crystal, space group, system, theory, result
rhombohedral Co5Pd2Ni, "R3m, No. 160", -, PBEsol+DMFT, largest paramagnetic-state d-shell local moment at long times 1.188 μB; instantaneous d-shell moment (maximum over sites) 1.758 μB; QP mass enhancement 2.688
cubic NbCo2Ir, "Fm-3m, No. 225", cell parameters taken from NbCo2Al, PBEsol+DMFT, largest paramagnetic-state d-shell local moment at long times 0.872 μB; instantaneous d-shell moment (maximum over sites) 1.739 μB; QP mass enhancement 2.252
cubic BaFeO3, -, "+2.4% strain along the [111] axis, no transverse cell relaxation", PBEsol+DMFT, largest paramagnetic-state d-shell local moment at long times 3.847 μB; instantaneous d-shell moment (maximum over sites) 3.998 μB
tetragonal Hf4Ru5Zn, "P4/mmm, No. 123", pressurized to 15 GPa, PBEsol+DMFT, largest paramagnetic-state d-shell local moment at long times 0.086 μB; instantaneous d-shell moment (maximum over sites) 1.444 μB; QP mass enhancement 1.084
α-nickel molybdate, -, biaxially strained by +1.6% in the (100) plane, PBEsol+DMFT, largest paramagnetic-state d-shell local moment at long times 1.852 μB; instantaneous d-shell moment (maximum over sites) 1.900 μB
Zr2RuIn, P4/mmm, -, PBEsol+DMFT, largest paramagnetic-state d-shell local moment at long times 0.058 μB; instantaneous d-shell moment (maximum over sites) 1.492 μB; QP mass enhancement 1.028
tetragonal YNiHgGe2, "I-4m2, No. 119", -, PBEsol+DMFT, largest paramagnetic-state d-shell local moment at long times 0.044 μB; instantaneous d-shell moment (maximum over sites) 0.945 μB; QP mass enhancement 1.152
triclinic Ca2VCrF10, "P-1, No. 2", pressurized to 6 GPa, PBEsol+DMFT, largest paramagnetic-state d-shell local moment at long times 2.928 μB; instantaneous d-shell moment (maximum over sites) 3.006 μB